- ScCI (space group C2/m): r2SCAN+rVV10 sliding energy barrier 1.11 meV Å⁻², interlayer sliding barrier (at the harder gap if there are two) 1.11 meV Å⁻²
- ZrTeSe (space group P3m1): optB86b-vdW sliding energy barrier 3.66 meV Å⁻²
- ZrBr (space group R-3m): r2SCAN+rVV10 sliding energy barrier 1.03 meV Å⁻²
- tantalum disulfide (space group P63mc): r2SCAN+D4 sliding energy barrier 1.17 meV Å⁻², interlayer sliding barrier (at the harder gap if there are two) 1.17 meV Å⁻²